formula; symmetry; theory; remark; net magnetic moment [μB per formula unit]
Pb2OF2; P42/nmc; GGA-PBE; -; 0.00
VCoPtPd; I-4m2; GGA-PBEsol; doubtful; 0.55
Cr₂CoV₆O₁₈; P1̄; r²SCAN; another spin order may be lower; 8.99
RbTlMgSnO4; I-4; HSE; -; 0.00
YFe5; P6/mmm; GGA-PBE; -; 9.62
EuFe₄Al₈; I4/mmm; r²SCAN; -; 0.9
Cr6Ni16Si7; Fm-3m; r²SCAN; -; 8.25
Li₂Lu₂FeO₅; C2/m; r2SCAN+U; -; 0.00
LaAc3Fe4O12; Im-3; r2SCAN+U; -; 0.00
triclinic copper tungstate; -; MS2; in its own antiferromagnetic order; 0.00
TiCo₃Al₂; P3̄m1; GGA-PBE; -; 0.95
BaPtAs2; Cmcm; r²SCAN; -; 0.00
CuHg₂AlTe₄; I4̄; r2SCAN+rVV10; -; 0.00
MnZnF₄; P1̄; GGA-PBEsol; not the ground state; 5.00
HoNi3B2; P6/mmm; HISS; not the ground state; 5.07
SrAgAuGe; Cmcm; r²SCAN; -; 0.00